| crystal | method | interface energy per unit area [J m⁻²] |
|---|---|---|
| Au/Cd₂SeTe(110) metal-semiconductor junction | r2SCAN meta-GGA | 0.664 |
| PtSn₂/4H-SiC(0001) metal-semiconductor junction | r2SCAN meta-GGA | 1.52 |
| Nb₃Os/3C-SiC(001) metal-semiconductor junction | r2SCAN meta-GGA | 2.26 |
| Y₅Sn₃/Si(001) metal-semiconductor junction | r2SCAN meta-GGA | 0.22 |
| α-FeSi2 on InAlAs2(001) | r2SCAN meta-GGA | 2.08 |
| V3B2 on 6H-SiC(0001) | r2SCAN meta-GGA | 2.69 |
| Cr₃Si/β-Ga₂O₃(001) metal-semiconductor junction | r2SCAN meta-GGA | 2.34 |
| TiAl/Si(110) metal-semiconductor junction | r2SCAN meta-GGA | 0.19 |
| HfB₂/GaAs(001) metal-semiconductor junction | r2SCAN meta-GGA | 1.66 |
| VNi₃/AlGaAs₂(110) metal-semiconductor junction | r2SCAN meta-GGA | 0.94 |
| Mg₃La/Si(111) metal-semiconductor junction | r2SCAN meta-GGA | 0.18 |
| PdSi/Si(001) metal-semiconductor junction | r2SCAN meta-GGA | 1.03 |